At the r²SCAN level, Ba3ZnSi2 (space group P2_1/c, No. 14) shows a vibrational frequency with the highest IR intensity of 369 cm^-1, an absolute infrared intensity of the most intense band of 700 km/mol, a total IR intensity of 3088 km/mol and a maximum polar-mode LO frequency ω_LO of 387 cm^-1.

At the HSE level, ZrNbSn (space group I4/mmm, No. 139) (+3% biaxial strain in the (110) plane) shows a density of states N(E) averaged over approximately E_F ± 0.2 eV of 0.435 states/eV per atom, an elastic strain energy of 36.94 meV atom⁻¹ and an average in-plane stress (tensile positive) of 8.735 GPa.